Simulation summary

- CaTiF5 (C2/c): r2SCAN+U (remark: the magnetic order is undecided) largest atomic moment 0.70 μB, magnetisation 0.11 T, lead of parallel spins over the best other order 0.0 meV per magnetic atom
- C20H28CoN4O12 (P-1): r2SCAN+rVV10 magnetisation 0.062 T
- cubic Sr3SnO(110)/hexagonal WN(10-10): r2SCAN+rVV10 work of separation 1.29 J/m², shortest distance across 2.58 Å, contact potential -3.20 eV
- Cr2Ti3V(PO4)6 (P1): HSE calculated least direct gap 1.64 eV